DFT results

Crystal	Symmetry	System	Theory	Remark	Result	experiment
SrErCuS3	Cmcm	holes	r²SCAN+SOC	-	thermoelectric power (TEP) at 900 K with doping of 1e+18 per cubic centimetre 731 μV K⁻¹; thermoelectric power (TEP) at 900 K with doping of 1e+19 per cubic centimetre 533 μV K⁻¹; thermoelectric power (TEP) at 900 K with doping of 1e+20 per cubic centimetre 338 μV K⁻¹; thermoelectric power (TEP) at 900 K with doping of 1e+21 per cubic centimetre 158 μV K⁻¹	-
CsPb(CO3)F	P-6m2	electrons	r²SCAN+SOC	-	(PF/τ)_max (600 K, abs(S) ≥ 100 μV/K) 21 ×10¹⁰ W/(m K² s)	-
RbLi2InCl6	R-3	-	PET-OMAD-S+D3(BJ) (machine-learned potential)	-	bulk modulus K 19 GPa	-
La3Co2	R-3c	-	r2SCAN meta-GGA	-	spectral extent of optical hyperbolicity 0.00 eV; mean interband ε″ (800–2500 nm) 40	-
FeAlTeO6	P-31c	-	r²SCAN+U	-	bulk modulus K 192 GPa	-
ScHBrCl	P6_3mc	temp. 600 K	r²SCAN+rVV10	-	heat-carrier mean free path (median) 14 nm; median speed of heat-carrying phonons 2.9 km/s; thermal-conductivity-weighted median phonon lifetime 4.3 ps	-
BaSi7P10	P1	-	full matrix elements in PBEsol, on HSE06's bands	not converged	μh from full matrix elements 17 cm²/Vs	-
La6Pt2Se3S	C2/m	-	r²SCAN+rVV10	-	calculated band-gap energy 0.00 eV	-
Zn3SbI2Cl	Pm	-	r²SCAN+rVV10	-	E_f -0.56 eV per atom	-
AgGa3As2Se2	P-4m2	H in an interstitial position, optimal growth conditions for forming the defect	r²SCAN with HSE06 band edges	further charges may be stable	defect formation energy of the +1 charge state for EF at the valence band edge 1.01 eV; defect formation energy of the -1 charge state for EF at the valence band edge 2.85 eV	-
BaGa2O4	Cc	-	HSE06 hybrid DFT	-	calculated smallest direct band-gap energy Eg,dir 4.70 eV; bandgap calculated with spin–orbit coupling (SOC) 4.67 eV	-
Mg2NiI6	P-31m	-	r²SCAN+U+rVV10	-	average electron effective mass 11.00 m_e	-
FeCo3Al2	P4/mmm	-	r2SCAN meta-GGA	-	principal component of the electric field gradient at the iron site 0.98 ×10²¹ V/m²; EFG asymmetry (Fe) 0.00; principal component of the electric field gradient at the aluminum site -0.12 ×10²¹ V/m²; EFG asymmetry (Al) 0.00; magnitude of the Al quadrupole coupling constant 0.430 MHz; highest ν_NQR(Al) 0.129 MHz	-
ordered ZnTe0.5Se0.5	P3m1	-	r²SCAN+rVV10 and r²SCAN	signs depend on the cell's orientation	e15 coefficient 0.02 C/m2; e22 coefficient -0.13 C/m2; e31 coefficient 0.00 C/m2; e33 coefficient -0.01 C/m2	-
P63/mmc BaAgSb(0001) on R-3m LiCoO2(0001)	-	-	r²SCAN+rVV10	-	W_sep 1.13 J m-2; minimum interfacial distance 2.62 Å; interface dipole 0.33 eV	-
CuGaAl4Se8	P-42m	-	r2SCAN meta-GGA	-	number of 3d electrons per copper atom in filled states 9.8; DOS-weighted average of E − E_VBM over occupied Cu 3d states -1.25 eV; number of 4s electrons per gallium atom in filled states 1.0; DOS-weighted average of E − E_VBM over occupied Ga 4s states -8.29 eV; number of 4p electrons per gallium atom in filled states 1.7; number of 3p electrons per aluminum atom in filled states 1.6	-
ZnGaON	Pmc2_1	-	r2SCAN meta-GGA	-	C44 47.9 GPa; C55 60.3 GPa; C66 67.3 GPa	-
Fr2KMo3F12	R-3m	-	HSE06 hybrid DFT	-	largest sphere-integrated Mo moment magnitude 1.69 μB	-
Mn2GeSe4	I-4	-	r²SCAN+rVV10	-	shear modulus 18.0 GPa; Young's modulus (Y) 46.8 GPa; Poisson's ratio ν 0.30; crystal density 4.80 g/cc; bulk modulus −V(∂P/∂V) 38.5 GPa; universal anisotropic index 1.1	Mn2GeSe4 (orthorhombic): density 5.062 g/cm³ (X-ray density from lattice parameters)
Y2Mo4O15	P2_1/c	Cl substitutional on O, 4e site (0.28, 0.65, 0.08)	r²SCAN with HSE06 band edges	further charges may be stable	ZPL position for hole capture by a center of charge 0 3.52 eV; Franck-Condon shift dFC for capture of a hole by a center of charge 0 0.90 eV; mean phonon energy ħω for hole capture at q = 0 77 meV; classical barrier ΔEb for non-radiative hole capture in the 0 charge state 1.92 eV; free-to-bound emission peak (radiative hole capture, initial q = 0) 2.62 eV; emission FWHM at 300 K for hole capture in charge state 0 0.65 eV	-
Na3CrF6 (sodium hexafluorochromate(III))	P2_1/c	-	r2SCAN meta-GGA	-	crystal density 3.22 g/cc; decomposition energy (negative if stable) -40 meV/atom; E_coh 4.30 eV per atom	-
Cs3Ce3PaSe8	R-3m	-	HSE06 hybrid DFT	-	calculated band-gap energy 1.95 eV	-
ZrTaOs (0 1 3) surface	Imma	-	r2SCAN meta-GGA	-	surface formation energy 2.76 J m-2	-
crystalline V/a-ZrO2 gate stack, with 2 interfacial O atoms per nm²	-	-	r2SCAN meta-GGA	a learned potential made the glass	Φm of the separated electrode 4.671 eV; ideal work of separation with unrelaxed surfaces 3.855 J m-2	-